Calculated properties

Pd2SbTe2 [C2/m] by DFT (r2SCAN) → cell volume (Z = 2) 231.6 Å³
Sr2RhSi3 [Fmmm, orthorhombic] by DFT (r2SCAN) → cell volume (48 atoms) 1108 Å³
MgZnS2 [I-42d, tetragonal] by MACE-MPA-0 (machine-learned potential) → cell volume 346.5 Å³, number of formula units Z 4
Cu3Ag [C2/m, monoclinic] by DFT (r2SCAN) → cell volume (16 atoms) 207.4 Å³, volume per atom 12.96 Å³
V2Al [I4/mmm, tetragonal] by DFT (PBEsol) → cell volume 82.97 Å³, number of atoms in the cell 6, volume per atom 13.83 Å³
TaMo2Ga [P4/mmm] by MS-PBEl → cell volume 63.44 Å³, number of atoms in the cell 4
NaBiTi2O6 [P4mm] by vdW-DF3-opt1 → cell volume (10 atoms) 121.9 Å³, volume per atom 12.19 Å³
SrSeO4 [P21/c] by SCAN → cell volume 344.6 Å³, number of atoms in the cell 24, volume per atom 14.36 Å³
Sr4Pt [P2/m] by GAM → cell volume (5 atoms) 232.1 Å³, volume per atom 46.43 Å³
Pb2SnS2Te [P-3m1] by SG4 → cell volume 162.4 Å³, number of formula units Z 1
Sc2NiAg [Fm-3m] by PET-OMat-S (machine-learned potential) → cell volume 289.2 Å³, number of formula units Z 4
Ca2V2O7 [Pnma, orthorhombic] by r²SCAN+U → cell volume 640.2 Å³, number of atoms in the cell 44